HSE06 predicts that Ga3AlO6 (Cmc21) (remark: doubtful: the result may have an error that comes from the set-up or the analysis) has a mean distance from the Ga site to its 7 nearest neighbours of 2.243 Å.